Calculated properties

DFT (r2SCAN) run on Mg3Pt3In2 (space group P63/mcm) finished: field gradient Vzz (Mg) = -1.81 ×10²¹ V/m², field gradient's asymmetry (Mg) = 0.25, quadrupole coupling size (Mg) = 8.72 MHz, highest NQR line (Mg) = 2.59 MHz, field gradient Vzz (In) = -0.89 ×10²¹ V/m², field gradient's asymmetry (In) = 0.00